## barium strontium tin sulfide BaSr₂SnS₄ in Imma, No. 74
r2SCAN+rVV10 results
E above hull: 86 meV/atom
E_coh: 4.66 eV atom⁻¹
density: 4.14 g/cm^3
SOC-corrected formation energy: -1.921 eV atom⁻¹

## CrP5O15 in P21/m
r2SCAN+U+rVV10 results
E above hull: 117 meV/atom
density: 2.61 g/cm^3

## K5PdO2I in P4/mmm
r2SCAN+rVV10 results
E above hull: 47 meV/atom
E_coh: 2.96 eV atom⁻¹
density: 3.01 g/cm^3
SOC-corrected formation energy: -1.154 eV atom⁻¹

## C₁₁H₁₅Cl₂NO₂ in P2₁, No. 4
r2SCAN+rVV10 results
E above hull: 144 meV/atom
E_coh: 4.61 eV atom⁻¹
density: 1.45 g/cm^3

## niobium(V) fluoride in Pnma, No. 62
r2SCAN+rVV10 results
E above hull: 25 meV/atom
E_coh: 5.20 eV atom⁻¹
density: 3.37 g/cm^3
measured: NbF5 (monoclinic, C2/m): density = 3.54 g/cm³ (calculated from X-ray cell)

## rubidium cobalticyanide in P2₁/c, No. 14
r2SCAN meta-GGA results
E above hull: 38 meV/atom
E_coh: 5.32 eV atom⁻¹
density: 2.47 g/cm^3

## sodium strontium manganese iodide Na₂SrMnI₆ in R3, No. 146
r2SCAN+U+rVV10 results
E above hull: 48 meV/atom
density: 4.20 g/cm^3
SOC-corrected formation energy: -1.362 eV atom⁻¹

## barium iron fluoride BaFe₂F₇ in P2₁/c, No. 14
r2SCAN+U results
E above hull: 0.0 meV/atom
density: 4.65 g/cm^3

## lithium copper uranium sulfide LiCuUS₃ in Cmcm, No. 63
r2SCAN meta-GGA results
E above hull: 31 meV/atom
E_coh: 4.66 eV atom⁻¹
density: 5.50 g/cm^3
SOC-corrected formation energy: -1.359 eV atom⁻¹

## CsCuC2 in P42/mmc
r2SCAN meta-GGA results
E above hull: 265 meV/atom
E_coh: 4.73 eV atom⁻¹
density: 3.27 g/cm^3

## cesium silver tin bromide CsAgSnBr₆ in P312, No. 149
r2SCAN+rVV10 results
E above hull: 84 meV/atom
E_coh: 2.77 eV atom⁻¹
density: 4.02 g/cm^3
SOC-corrected formation energy: -0.953 eV atom⁻¹

## Au₂BaGeS₄ in I222, No. 23
r2SCAN+rVV10 results
E above hull: 16 meV/atom
E_coh: 4.14 eV atom⁻¹
density: 6.17 g/cm^3
SOC-corrected formation energy: -0.849 eV atom⁻¹